DFT results

Formula & Symmetry & Method & Remark & Result \\
\hline
TaTiCaLiO6 & R3, No. 146 & r²SCAN & - & total magnetic moment 0.00 μB per formula unit \\
Fe4STe3 & Amm2, No. 38 & LDA & another spin order may be lower & net magnetic moment 7.74 μB/formula unit \\
CrTaNbN3 (chromium tantalum niobium nitride) & P3m1, No. 156 & HSE06 & another spin order may be lower & magnetic moment 1.97 μB per formula unit \\
NiPdTe & P21/m & r²SCAN & - & total magnetic moment 0.00 μB per formula unit \\
MnAlO4H & Pmn21, No. 31 & r2SCAN+U & - & total magnetic moment per formula unit 0.00 μB \\
HgCuAgSiTe4 & I-4, No. 82 & r2SCAN+rVV10 & - & net moment 0.00 μB/formula unit \\
SrNiO2 & Cmcm & PBEsol & - & total spin moment per formula unit 0.39 μB \\
TiGa & Cmcm & PBEsol & - & magnetic moment 0.00 μB per formula unit \\
cubic Al3Pu & - & OFR2 & - & net magnetic moment 0.00 μB/formula unit \\
Co-Ni compound CoNi3 & P63/mmc, No. 194 & r²SCAN & - & total spin moment per formula unit 4.19 μB \\
Ba2CaRuO6 (barium calcium ruthenium oxide) & Fm-3m, No. 225 & OFR2 & not the ground state & net magnetic moment 2.00 μB/formula unit \\
HgCs2GeSe4 & C2/c, No. 15 & r2SCAN+rVV10 & - & magnetic moment 0.00 μB/formula unit \\